## orthorhombic Cs4Zn2PbSn [Pmmn], temperature: 300
Boltzmann equation in r2SCAN results
mean phonon thermal conductivity at room temperature calculated with the r2SCAN functional: 0.40 W/mK
lowest directional κL at room temperature (r2SCAN, phonon BTE): 0.34 W/mK
lattice thermal conductivity anisotropy ratio κ_max/κ_min at room temperature (BTE, r2SCAN): 1.34
mean relative spectral width of the phonon modes at room temperature from Boltzmann transport theory at the r²SCAN level: 5.30 %
fractional contribution of intermode tunnelling to κph at room temperature from the phonon Boltzmann equation in r2SCAN: 21.00 %

## tetragonal SrRh2As2 [I4/mmm]
DFT (r2SCAN) results
r.m.s. amplitude of thermal vibration of Sr along the c-axis at T = 298 K: 0.117 Å
rms displacement of Sr perpendicular to c at 298 K: 0.101 Å
r.m.s. amplitude of thermal vibration of Rh along the c-axis at T = 298 K: 0.126 Å
rms displacement of Rh perpendicular to c at 298 K: 0.074 Å
r.m.s. amplitude of thermal vibration of As along the c-axis at T = 298 K: 0.102 Å
rms displacement of As perpendicular to c at 298 K: 0.091 Å

## Ti6Ga5Al [C2/m]
DFT (r2SCAN) results
absorptive part of the interband relative permittivity at 0.5 eV: 28
absorptive part of the interband relative permittivity at 0.75 eV: 20
absorptive part of the interband relative permittivity at 1 eV: 19
absorptive part of the interband relative permittivity at 1.25 eV: 21
absorptive part of the interband relative permittivity at 1.5 eV: 20
absorptive part of the interband relative permittivity at 2 eV: 17

## triclinic Tl2UTe2O8 [P-1]
DFT (r2SCAN) results
uranium electric field gradient (Vzz): 83.8 ×10²¹ V/m²
U-site field-gradient asymmetry parameter: 0.24

## rhombohedral TiNb2C2 [R-3m]
DFT (r2SCAN) results
formation enthalpy: -0.77 eV atom⁻¹

## AlB2-type ytterbium disilicide
DFT (r2SCAN) results
5d orbital population per Yb atom (occupied states): 2.2
centre of gravity of the occupied Yb 5d states with respect to the Fermi energy: -4.02 eV
4f orbital population per Yb atom (occupied states): 13.7
centre of gravity of the occupied Yb 4f states with respect to the Fermi energy: -0.68 eV
3p orbital population per Si atom (occupied states): 2.8
centre of gravity of the occupied Si 3p states with respect to the Fermi energy: -4.36 eV

## triclinic C12H9Cl4NO2 [P-1]
r2SCAN+rVV10 shifted to the HSE06 gap results
long-wavelength refractive index: 1.83
optical dielectric constant: 3.34
refractive index at a wavelength of 589 nm: 1.89
long-wavelength birefringence: 0.445
refractive-index anisotropy at 589 nm: 0.513
Abbe's number: 16

## orthorhombic copper metasilicate (CuSiO3) [Pmma]
PBEsol+DMFT at 600 K results
proportion of states on the magnetic ions at the poorer edge of the DMFT band gap, defined as 0 if the gap is absent or set by a broad band: 48 %

## Ga2SiO3 [P1]
DFT (r2SCAN) results
ρ: 4.13 g/cm³
energy relative to competing phases: 70 meV atom⁻¹
cohesive energy per atom: 5.18 eV atom⁻¹
density of states at the Fermi level: 0.05 per eV per atom

## monoclinic LiGaCrO4 [C2/c]
r2SCAN+U results
magnetic moment: 0.29 μB per atom

## tetragonal Mo2IrZn [P4/mmm]
DFT (PBEsol) results
formation enthalpy: 0.03 eV atom⁻¹

## tetragonal AgCuIn2Te4 [I-4], p-type carriers
HSE06 + SOC results
Seebeck coefficient (1e+18 cm⁻³ doping, 600 K): 537 μV K⁻¹
Seebeck coefficient (1e+19 cm⁻³ doping, 600 K): 341 μV K⁻¹
Seebeck coefficient (1e+20 cm⁻³ doping, 600 K): 161 μV K⁻¹
Seebeck coefficient (1e+21 cm⁻³ doping, 600 K): 59 μV K⁻¹